- CsCl-type TiRu: DFT (PBEsol) volume of the unit cell (Z = 1) 28.28 Å³, volume per atom 14.14 Å³
- LaNiAs (I4₁md): rev-vdW-DF2 unit cell volume (12 atoms) 245.1 Å³
- NbGa₁₂ (Im3̄): DFT (PBEsol) unit-cell volume 444.7 Å³, number of atoms in the cell 26, volume per atom 17.11 Å³
- Mg₂Rh₅AgB₂ (P4/mbm): DFT (r2SCAN) unit cell volume 266.2 Å³, number of formula units Z 2
- sodium iodate (NaIO₃) (R3c): optPBE-vdW unit cell volume (hexagonal axes) 478.3 Å³, number of formula units Z 6, volume per atom 15.94 Å³
- Na₂Bi₂SeS₃ (Imm2): DFT-LDA volume of the unit cell 367.0 Å³, number of formula units Z 2, volume per atom 22.94 Å³
- ordered Cs₀.₅Rb₀.₅KZnO₂ (Amm2): DFT (PBEsol) conventional cell volume (20 atoms) 446.2 Å³, volume per atom 22.31 Å³
- YGaN₂ (P4̄m2): rSCAN unit cell volume 58.72 Å³, number of formula units Z 1, volume per atom 14.68 Å³